Calculated properties

r2SCAN + SOC predicts that ZnMgCs₂F₆ (#166) has a valence-band spin splitting Δv of 0.00 meV, a valence-band spin-splitting strength αv of 0.00 eV Å, a spin splitting of the conduction band of 0.00 meV and a spin-splitting coefficient α for conduction electrons of 0.00 eV Å.

r2SCAN + SOC gives Sn₂Ni₂VSc (#31) a valence-band spin splitting Δv of 0.00 meV, a valence-band spin-splitting strength αv of 0.11 eV Å, a spin splitting of the conduction band of 0.00 meV and a spin-splitting coefficient α for conduction electrons of 0.11 eV Å.

r2SCAN + SOC predicts that Mg₃₀CaSrO₃₂ (#123) has a valence-band spin splitting Δv of 0.00 meV, a valence-band spin-splitting strength αv of 0.00 eV Å, a spin splitting of the conduction band of 0.00 meV and a spin-splitting coefficient α for conduction electrons of 0.00 eV Å.

r2SCAN + SOC predicts that Cu₂O₇Se₂ (#32) has a valence-band spin splitting Δv of 1 meV and a spin splitting of the conduction band of 0.00 meV.

r2SCAN + SOC predicts that C₂H₉BKN (#14) has a valence-band spin splitting Δv of 0.00 meV, a valence-band spin-splitting strength αv of 0.00 eV Å, a spin splitting of the conduction band of 0.00 meV and a spin-splitting coefficient α for conduction electrons of 0.00 eV Å.

r2SCAN + SOC predicts that Pd₃Na₂O₄ (#71) has a valence-band spin splitting Δv of 0.00 meV, a valence-band spin-splitting strength αv of 0.00 eV Å, a spin splitting of the conduction band of 0.00 meV and a spin-splitting coefficient α for conduction electrons of 0.00 eV Å.

r2SCAN + SOC gives CdMgTe₂ (#31) a valence-band spin splitting Δv of 0.00 meV, a spin splitting of the conduction band of 0.00 meV and a spin-splitting coefficient α for conduction electrons of 0.09 eV Å.

r2SCAN + SOC gives GeSe₂O₆ (#14) a valence-band spin splitting Δv of 0.00 meV, a valence-band spin-splitting strength αv of 0.00 eV Å, a spin splitting of the conduction band of 0.00 meV and a spin-splitting coefficient α for conduction electrons of 0.00 eV Å.

r2SCAN + SOC predicts that ScBaSe₃ (#12) has a valence-band spin splitting Δv of 0.00 meV, a valence-band spin-splitting strength αv of 0.00 eV Å, a spin splitting of the conduction band of 0.00 meV and a spin-splitting coefficient α for conduction electrons of 0.00 eV Å.

r2SCAN + SOC predicts that W2O3(PO4)2 (Pnma) has a valence-band spin splitting Δv of 0.00 meV, a valence-band spin-splitting strength αv of 0.00 eV Å, a spin splitting of the conduction band of 0.00 meV and a spin-splitting coefficient α for conduction electrons of 0.00 eV Å.

r2SCAN + SOC gives Hg₂K₃SbO₆ (#12) a valence-band spin splitting Δv of 0.00 meV, a valence-band spin-splitting strength αv of 0.00 eV Å, a spin splitting of the conduction band of 0.00 meV and a spin-splitting coefficient α for conduction electrons of 0.00 eV Å.

r2SCAN + SOC predicts that LaK₃Si₂O₇ (#194) has a valence-band spin splitting Δv of 0.00 meV, a valence-band spin-splitting strength αv of 0.00 eV Å, a spin splitting of the conduction band of 0.00 meV and a spin-splitting coefficient α for conduction electrons of 0.00 eV Å.

r2SCAN + SOC predicts that AuYSe₂ (#113) has a valence-band spin splitting Δv of 11 meV, a spin splitting of the conduction band of 10 meV and a spin-splitting coefficient α for conduction electrons of 0.49 eV Å.

r2SCAN + SOC gives Ag₂PdS₂O₈ (#2) a valence-band spin splitting Δv of 0.00 meV, a valence-band spin-splitting strength αv of 0.00 eV Å, a spin splitting of the conduction band of 0.00 meV and a spin-splitting coefficient α for conduction electrons of 0.00 eV Å.

r2SCAN + SOC predicts that C₇H₁₂AgNO₃S (#5) has a valence-band spin splitting Δv of 0.00 meV, a valence-band spin-splitting strength αv of 0.10 eV Å and a spin splitting of the conduction band of 0.00 meV.

r2SCAN + SOC predicts that C₂₄H₃₂N₁₀O₁₀Zn (#2) has a valence-band spin splitting Δv of 0.00 meV, a valence-band spin-splitting strength αv of 0.00 eV Å, a spin splitting of the conduction band of 0.00 meV and a spin-splitting coefficient α for conduction electrons of 0.00 eV Å.

r2SCAN + SOC predicts that silicon(IV) oxide (#198) has a valence-band spin splitting Δv of 1 meV and a spin splitting of the conduction band of 0.00 meV.

r2SCAN + SOC predicts that ThGaKCl₆ (#163) has a valence-band spin splitting Δv of 0.00 meV, a valence-band spin-splitting strength αv of 0.00 eV Å, a spin splitting of the conduction band of 0.00 meV and a spin-splitting coefficient α for conduction electrons of 0.00 eV Å.

r2SCAN + SOC predicts that C₁₄H₁₆F₃NO₂ (#2) has a valence-band spin splitting Δv of 0.00 meV, a valence-band spin-splitting strength αv of 0.00 eV Å, a spin splitting of the conduction band of 0.00 meV and a spin-splitting coefficient α for conduction electrons of 0.00 eV Å.

r2SCAN + SOC gives HgCuSCl (#51) a valence-band spin splitting Δv of 0.00 meV, a valence-band spin-splitting strength αv of 0.00 eV Å, a spin splitting of the conduction band of 0.00 meV and a spin-splitting coefficient α for conduction electrons of 0.00 eV Å.

r2SCAN + SOC predicts that C₁₃H₉N₃O₄Se (#2) has a valence-band spin splitting Δv of 0.00 meV, a valence-band spin-splitting strength αv of 0.00 eV Å, a spin splitting of the conduction band of 0.00 meV and a spin-splitting coefficient α for conduction electrons of 0.00 eV Å.